Calculated properties

crystal  space group  system  theory  remark  top zone-centre optical mode [1/cm]
CaTa2O6  P-31m  -  r²SCAN  has imaginary modes; without LO-TO splitting  761
AlCo₂Ni  P4/mmm, No. 123  -  LDA  without LO-TO splitting  366
CoPO4  C2221  -  r2SCAN+U  without LO-TO splitting  1117
Ba₅Mn₄Nd₈O₂₁  I4/m, No. 87  -  r2SCAN+U  without LO-TO splitting  576
HfNZr₃  Pm3̄m, No. 221  -  r²SCAN  without LO-TO splitting  476
double perovskite La₂LiNbO₆  -  -  SevenNet-0 (machine-learned potential)  without LO-TO splitting  670
CdF₆Si  R3̄, No. 148  -  r²SCAN  without LO-TO splitting  711
AlHgIS  P3m1, No. 156  -  BEEF-vdW  without LO-TO splitting  442
GaLa₂Te  P4/mmm, No. 123  -  PET-OMat-S (machine-learned potential)  without LO-TO splitting  149
CCr₂Zn  R3̄m, No. 166  -  SevenNet-0 (machine-learned potential)  without LO-TO splitting  535
SrPt3In2  P6/mmm  on the lattice of SrPt3Al2  rev-vdW-DF2  without LO-TO splitting  320
BrOSm  P4/nmm, No. 129  -  r2SCAN+rVV10  without LO-TO splitting  516